Simulation summary

Cs5Pt2At in I4/mcm / r²SCAN / distance between the nearest cesium and platinum atoms 3.32 angstrom / distance between the nearest cesium and astatine atoms 4.13 angstrom
monoclinic NaEu3Ti4O12 in Pm, monoclinic / r²SCAN / distance between the nearest titanium and oxygen atoms 1.87 angstrom / distance between the nearest sodium and oxygen atoms 2.37 angstrom / distance between the nearest europium and oxygen atoms 2.43 angstrom
tetragonal Mn3Pd5 in P4/mmm, tetragonal / r²SCAN / distance between the nearest manganese and palladium atoms 2.66 angstrom
Sc2MoFe5B2 in P4/mbm / r²SCAN / distance between the nearest iron and boron atoms 2.13 angstrom / distance between the nearest molybdenum and iron atoms 2.57 angstrom / distance between the nearest scandium and boron atoms 2.66 angstrom